Computed values

Calculations on Ti$_{4}$GaGe$_{7}$ (I$\bar{4}$m2) with r²SCAN yield a number of electrons in occupied 4s states per Ge atom of 1.4, a normalized first moment of the occupied Ge 4s projected density of states about E$_{F}$ of -8.96 eV, a number of electrons in occupied 4p states per Ge atom of 2.8 and a normalized first moment of the occupied Ge 4p projected density of states about E$_{F}$ of -3.93 eV.
Calculations on MgHf$_{5}$Ir$_{6}$ (Immm) with r²SCAN yield a number of electrons in occupied 5d states per Hf atom of 3.0, a normalized first moment of the occupied Hf 5d projected density of states about E$_{F}$ of -3.78 eV, a number of electrons in occupied 5d states per Ir atom of 8.0 and a normalized first moment of the occupied Ir 5d projected density of states about E$_{F}$ of -3.63 eV.